DFT results

Calculations on Nb₃MoSeS₇ (space group R3m) with r2SCAN+rVV10 yield an elastic shear modulus of 30.8 GPa, a Young's modulus of elasticity of 77.6 GPa, a Poisson's ratio (μ) of 0.26, a density ρ of 4.80 g/cm^3, a bulk modulus (K) of 39.7 GPa and a universal anisotropy index (5G_V/GR + KV/KR − 6) of 4.4.